- Cs3RbZn2Sn2 (space group Pm): r2SCAN meta-GGA hole effective mass at 12° from the a axis 0.93 m₀, m$_{h}$* (∥ b) 1.5 m₀, hole effective mass at 12° from the normal to the ab plane 3.3 m₀
- η-carbide-type Zr$_{4}$Pt$_{2}$O: r2SCAN meta-GGA CIELAB lightness L* 73, CIE 1976 a* coordinate 4, CIELAB b* (+ yellow, − blue) -1, C* 4
- BiCdS$_{2}$Cl (space group No. 62), at 300 K: r2SCAN meta-GGA lattice thermal conductivity along the a axis 0.91 W/(m·K), phonon thermal conductivity along b 1.6 W/(m·K), κ$_{lat}$ (c axis) 0.85 W/(m·K)
- Mg$_{3}$VO$_{4}$ (space group No. 13): r2SCAN+U and HSE06 static relative permittivity 9.4
- MnPd$_{2}$Pt (space group No. 123): r2SCAN meta-GGA wavenumber of the lowest-lying optical phonon at the Brillouin zone centre (negative if imaginary) 127.7 1/cm
- chromium antimonate (CrSbO$_{4}$) (space group No. 65), at 600 K: r2SCAN+U phonon frequency below which 50% of the heat is carried 117 1/cm, phonon frequency below which 90% of the heat is carried 301 1/cm
- AcCuUS$_{5}$ (space group No. 15): r2SCAN+rVV10 copper 3d occupation number per atom 9.7, occupied Cu 3d band centre relative to the VBM -1.84 eV, actinium 6d occupation number per atom 1.7, actinium 5f occupation number per atom 0.4, occupied Ac 5f band centre relative to the VBM -2.69 eV, uranium 6d occupation number per atom 2.8
- cubic perovskite KTO(100) slab: r2SCAN meta-GGA VBM depth below vacuum 4.65 eV
- aluminum antimonide (AlSb), antisite aluminum on the antimony sublattice, in the growth that favours it most: r2SCAN+rVV10 with HSE06 band edges (remark: further charges may be stable) midgap formation energy 2.07 eV
- Ti$_{2}$Ru (space group No. 63): r2SCAN+SOC density of states within about 0.2 eV of the Fermi energy 0.729 states/eV per atom
- DyNiAl (space group No. 189): r2SCAN, harmonic max. phonon freq. (r2SCAN) 324 1/cm, ω$_{min}$ at cell-doubling q-points (r2SCAN, negative if imaginary) 60 1/cm, upper bound over lower bound of the lowest forbidden phonon frequency range (DFT-r2SCAN, 1 if there is none) 1.1, one-dimensional root-mean-square displacement of nickel at 0 K from r2SCAN 0.04688 Å, Ni phonon band center from r2SCAN 143 1/cm, ⟨F⟩_Ni (r²SCAN) 76 N/m
- BaRhTeO$_{6}$ (space group No. 149): r2SCAN shifted to the HSE06 gap computed blueshift of the absorption onset from the bandgap 0.00 eV, energy at which direct absorption first reaches 10 per micrometre 2.37 eV, α at 589 nm (direct transitions only) 1.6 per μm, limiting efficiency of a 0.5-micrometre-thick solar cell based on the direct absorption spectrum 18.2 %
- Cs$_{2}$PaOI$_{5}$ (space group No. 107): r2SCAN+rVV10 electric field gradient V$_{zz}$ at O -2.50 ×10²¹ V/m², electric field gradient asymmetry η at the oxygen nucleus 0.00, absolute value of the nuclear quadrupole coupling constant of oxygen 1.55 MHz, maximum oxygen nuclear quadrupole resonance (NQR) frequency 0.464 MHz
- Rb$_{3}$Eu(PO$_{4}$)$_{2}$ (space group No. 164): r2SCAN shifted to the HSE06 gap ordinary-ray index of refraction at a wavelength of 589 nm 1.73, refractive index at 589 nm for light polarized along c 1.72
- chromium titanium aluminum carbide (TiCr$_{2}$AlC$_{2}$) (space group No. 194): PBEsol+DMFT largest long-lived d-shell local moment in the paramagnetic state 0.795 Bohr magnetons, maximum short-time (τ = 0) d-shell moment 2.077 Bohr magnetons, mass enhancement m*/m 1.785
- M-type gadolinium tantalate (space group No. 15), sodium incorporated on the tantalum sublattice, 1 in 4: r2SCAN+SOC total spin moment per cell 23.91 Bohr magnetons, maximum site-projected spin moment 6.721 Bohr magnetons, magnitude of the largest atomic orbital magnetic moment 0.024 Bohr magnetons
- Ag$_{6}$PtF$_{12}$ (space group No. 148): r2SCAN meta-GGA absolute local spin moment on Ag including SOC 0.21 Bohr magnetons, total spin magnetization with SOC 1.95 μB per formula unit
- MnPt3Se8 (space group R-3m): r2SCAN+rVV10 shifted to the HSE06 gap computed blueshift of the absorption onset from the bandgap 0.77 eV, energy at which direct absorption first reaches 10 per micrometre 1.45 eV, α at 589 nm (direct transitions only) 44 per μm, limiting efficiency of a 0.5-micrometre-thick solar cell based on the direct absorption spectrum 0.4 %
- ZnMo2O4 (space group P1): r2SCAN+U effective electron mass along a direction 28° from [010] 0.46 m₀, conduction-band effective mass 5° off the bc-plane normal 0.48 m₀, electron effective mass at 2° from [01−1] 0.52 m₀
- CrPt6Cu5 (space group Immm): r2SCAN meta-GGA maximum integrated spin magnetization within an atomic sphere 2.75 Bohr magnetons
- Ca6Pd5Cu (space group Immm): r2SCAN meta-GGA unscreened plasma frequency 4.44 eV, √⟨v_F²⟩ 7.81 ×10⁵ m/s, resistivity–mean free path product (ρλ) 21.2 ×10⁻¹⁶ Ω m², minimum plasma frequency 4.35 eV, maximum plasma frequency 4.50 eV, ρλ product along the best axis 20.6 ×10⁻¹⁶ Ω m²
- Ag$_{2}$In$_{2}$SiSe$_{6}$ (space group No. 9), negative charge carriers (e⁻): HSE06+SOC thermoelectric power at 900 K and a carrier density of 1e+18 cm⁻³ -420 μV/K, thermoelectric power at 900 K and a carrier density of 1e+19 cm⁻³ -230 μV/K, thermoelectric power at 900 K and a carrier density of 1e+20 cm⁻³ -86 μV/K
- BaPt5Si3 (space group Cmcm): r2SCAN meta-GGA computed bandgap energy 0.00 eV
- Hf$_{3}$CoSi$_{3}$ (space group No. 12): r2SCAN+SOC density of states within about 0.4 eV of the Fermi energy 0.469 states/eV per atom